r2SCAN+rVV10 gives orthorhombic ZrGeTe$_{4}$ [#36] an average electron effective mass of 0.41 m₀.

r2SCAN meta-GGA predicts that orthorhombic Sr$_{3}$SnS$_{4}$ [#42] has an average electron effective mass of 0.41 m₀.

r2SCAN meta-GGA predicts that AgMgInCl6 [P312] has an average electron effective mass of 0.61 m₀.

PBE+D3(BJ) predicts that a sheet of In6Se5S (+2% uniaxial strain along a shortest lattice vector, other dimensions held) has an average electron effective mass of 0.19 m₀.